## double perovskite NaLa₂TaO₆, temperature: 300
DFT-r2SCAN results
phonon thermal conductivity along the c axis at 300 K from r2SCAN Boltzmann transport calculations: 2.00 W m-1 K-1

## Rb₂Ge₂Se₅ [C2/c], temperature: 300
r²SCAN+rVV10 results
phonon thermal conductivity along the c axis at 300 K from r2SCAN Boltzmann transport calculations: 0.28 W m-1 K-1

## rock-salt lead polonide, temperature: 300
r²SCAN+rVV10 results
phonon thermal conductivity along the c axis at 300 K from r2SCAN Boltzmann transport calculations: 1.77 W m-1 K-1

## KMgAs [P4/nmm]
DFT-r2SCAN results
phonon thermal conductivity along the c axis at 300 K from r2SCAN Boltzmann transport calculations: 1.88 W m-1 K-1

## half-Heusler FeTiTe, temperature: 300
DFT-r2SCAN results
phonon thermal conductivity along the c axis at 300 K from r2SCAN Boltzmann transport calculations: 25.22 W m-1 K-1

## Cu₄TiSe₄ [P-43m], temperature: 300
DFT-r2SCAN results
phonon thermal conductivity along the c axis at 300 K from r2SCAN Boltzmann transport calculations: 3.36 W m-1 K-1